monoclinic intermetallic TaMo6 (C2/m, #12)
functional: r²SCAN
colour CIELAB (L*): 81
colour CIELAB (a*): 1
colour CIELAB (b*): -1
colour CIELAB (C*): 2

tetragonal intermetallic LiZrCoPb (P4_222, #93)
functional: r²SCAN
volume: 16.9 Å³ per atom

TiCrNi6 (Pmm2)
functional: r²SCAN
magnetic moment: 0.00 μB per atom

tetragonal CsLiHgTe2 (cesium lithium mercury telluride) (I-4m2, #119), magnesium at the lithium position (MgLi), in the growth environment that most promotes this defect
functional: r2SCAN+rVV10 with HSE06 band edges
formation energy with Fermi level in mid gap: 0.02 eV

triclinic PdTeBrCl (P-1, #2)
functional: r2SCAN+rVV10
electrons per atom (filled shells, Pd 4d): 9.1
band centre from the valence band top (filled shells, Pd 4d): -2.61 eV
electrons per atom (filled shells, Te 5s): 1.9
band centre from the valence band top (filled shells, Te 5s): -11.04 eV
electrons per atom (filled shells, Te 5p): 3.5
band centre from the valence band top (filled shells, Te 5p): -3.52 eV

tetragonal intermetallic La2RhAu3Zn4 (P-4m2, #115)
functional: r²SCAN
interband ε2 (3 eV): 7.7
interband ε2 (5 eV): 6.5

monoclinic Co3FeO8 (cobalt iron oxide) (Cc, #9)
functional: r2SCAN+U
volume: 9.8 Å³ per atom

orthorhombic Li2Ni5TiO8 (lithium nickel titanium oxide) (Immm, #71)
functional: r²SCAN
volume: 8.9 Å³ per atom

P6_3/mmc Ru (0001)/P4_2/mnm SnO2 (110) interface
functional: r2SCAN+rVV10
shortest distance across: 1.97 Å
interface dipole: -1.21 eV

triclinic C18H12N4 (P-1, #2)
functional: r2SCAN+D4+SOC
remark: doubtful: it includes the strain energy of another functional's geometry
formation energy: 0.07 eV per atom

tetragonal SnPtO4 (tin platinum oxide) (I4_1md, #109)
functional: vdW-DF2
computed smallest direct gap: 0.929 eV

orthorhombic intermetallic Ba4IrGa3 (Pmm2, #25)
functional: r²SCAN
elastic constant (C44): 12.8 GPa
elastic constant (C55): 6.2 GPa
elastic constant (C66): 17.0 GPa

orthorhombic Mg5Se4S (Immm, #71), neutral selenium monovacancy (VSe), Wyckoff position 4j (0.5, 0, 0.3), Se-rich limit
functional: r²SCAN
formation energy: 4.42 eV

triclinic lithium hydrogen carbonate (LiHCO3) (P-1, #2)
functional: r2SCAN+rVV10
quadrupole coupling size (H): 0.142 MHz
highest NQR line (H): 0.114 MHz
field gradient Vzz (C): 2.82 ×10²¹ V/m²
field gradient's asymmetry (C): 0.73

triclinic Hf2ZrTaSe2Te6 (P1, #1)
functional: HSE06+D3(BJ)
density of states within about 0.4 eV of the Fermi level: 0.304 states/eV per atom
energy of mixing from HfZrSeTe3 and HfTaSeTe3 in the Cm structure: 4.980 meV/atom

hexagonal intermetallic Ti2MnFe3 (P6_3/mmc, #194)
functional: r²SCAN
largest atomic moment: 2.87 μB
magnetisation: 1.00 T
size of the spin polarisation at Fermi level: 32 %

triclinic SbSeS5 (P1, #1), mobile holes (h⁺)
functional: HSE06 with spin–orbit coupling
Seebeck coefficient at 300 K (doping 1e+18 per cm³): 680 μV/K
Seebeck coefficient at 300 K (doping 1e+19 per cm³): 481 μV/K
Seebeck coefficient at 300 K (doping 1e+20 per cm³): 284 μV/K
Seebeck coefficient at 300 K (doping 1e+21 per cm³): 91 μV/K

hexagonal intermetallic ErCuPb (P6_3mc, #186), mobile holes (h⁺)
functional: r2SCAN with spin–orbit coupling
remark: The undoped crystal's own electrons and holes change the coefficient by 10 μV/K or more up to 10²⁰ per cm³ at 300 K, up to 10²¹ at 600 K and up to 10²¹ at 900 K, and the second set's often at heavier doping and lower temperature too. Those values, of which some even have their sign reversed, hang on the overlap, and on giving electrons and holes the same relaxation time. r2SCAN can close a real gap. In the DFT code and without spin-orbit coupling, HSE06 gives these bands no gap
highest power factor over relaxation time (300 K): 0.17 ×10¹⁰ W/(m K² s)
highest power factor over relaxation time (600 K): 0.29 ×10¹⁰ W/(m K² s)
highest power factor over relaxation time (900 K): 0.34 ×10¹⁰ W/(m K² s)

cubic intermetallic BaSr6Ca (Pm-3, #200)
functional: r²SCAN
bulk modulus: 11 GPa

VNi5Rh6 (Immm)
functional: r²SCAN
states at the Fermi level: 0.98 per eV per atom

orthorhombic intermetallic Al3Ni2 (Immm, #71), under biaxial strain of +1% in the (100) plane
functional: GGA-PBEsol
density of states within about 0.2 eV of the Fermi level: 0.434 states/eV per atom
energy relative to the unstrained cell: 2.006 meV/atom
mean in-plane stress, positive in tension: 2.317 GPa

orthorhombic Au5As3 (gold arsenide) (Amm2, #38)
functional: r²SCAN
states at the Fermi level per eV per atom of its element (Au 5d): 0.10
states at the Fermi level per eV per atom of its element (As 4s): 0.031
states at the Fermi level per eV per atom of its element (As 4p): 0.33

Fm-3m MgO (100)/C2/c Li3TaO4 (001) junction
functional: r2SCAN+rVV10 with HSE06 band edges
valence offset (film less substrate): 0.529 eV
conduction offset (film less substrate): 1.06 eV

ZnRh2O4 (Fd-3m), F on O's site
functional: r2SCAN with HSE06 band edges
zero phonon line (hole capture at charge 0): 2.03 eV
relaxation energy (hole capture at charge 0): 0.44 eV
mean phonon energy (hole capture at charge 0): 48 meV
lower bound on the Huang Rhys factor (hole capture at charge 0): 9.2
classical barrier to nonradiative capture (hole capture at charge 0): 1.44 eV
emission peak if radiative (hole capture at charge 0): 1.59 eV

triclinic CuGaCOCl4 (P-1, #2), mobile holes (h⁺)
functional: HSE06 with spin–orbit coupling
remark: The holes are so heavy that they may hop rather than move in bands, which the calculation assumes
Seebeck coefficient at 300 K (doping 1e+18 per cm³): 755 μV/K
Seebeck coefficient at 300 K (doping 1e+19 per cm³): 557 μV/K
Seebeck coefficient at 300 K (doping 1e+20 per cm³): 358 μV/K
Seebeck coefficient at 300 K (doping 1e+21 per cm³): 156 μV/K

rhombohedral Ga3PSe3 (R3m, #160), (02-21) slab
functional: r2SCAN+rVV10
remark: may be polar
surface energy: 0.71 J/m²

amorphous silicon calcium boron oxide (Si0.84Ca0.09B0.07O1.875)
functional: r2SCAN+rVV10
remark: a learned potential made the glass
Cahill-Pohl minimum thermal conductivity at 300 K: 1.0 W/(m K)
Cahill-Pohl minimum thermal conductivity at high temperature: 1.1 W/(m K)
longitudinal speed of sound: 5.51 km/s
transverse speed of sound: 3.30 km/s

tetragonal Ba4Mn2TiSbO11 (I4_1md, #109)
functional: r²SCAN
largest altermagnetic splitting: 0.68 eV
mean altermagnetic splitting: 0.263 eV
lead of the best altermagnetic order over the best other: 5.9 meV per magnetic atom

anatase TiO2 (I41/amd), F on O's site next to Y on Ti's site
functional: HSE
remark: the host may rearrange around Y_Ti(+1)
binding energy (positive if they attract) (Fermi level at the host's own trapped hole's level): 0.05 eV

rhombohedral Ti4VS8 (titanium vanadium sulfide) (R-3m, #166)
functional: r2SCAN with spin–orbit coupling
magnetic anisotropy constant: -0.032 MJ/m³
magnetic anisotropy energy: -0.024 meV per magnetic atom
spin magnetisation: 0.05 T

ilmenite-type manganese metagermanate
functional: r2SCAN+U
shear modulus: 69.6 GPa
Young's modulus: 186 GPa
Poisson ratio: 0.33
density: 5.57 g/cm³
hydrostatic bulk modulus: 181 GPa
universal anisotropy index: 1.2
experiment: MnGeO3 (orthopyroxene (enstatite type), Pbca): density = 4.777 g/cm³ (X-ray lattice constants)

monoclinic intermetallic Sr3Rh4Ga2 (C2/m, #12)
functional: r²SCAN
states at the Fermi level per eV per atom of its element (Sr 4d): 0.18
states at the Fermi level per eV per atom of its element (Rh 4d): 0.65
states at the Fermi level per eV per atom of its element (Ga 4s): 0.036
states at the Fermi level per eV per atom of its element (Ga 4p): 0.41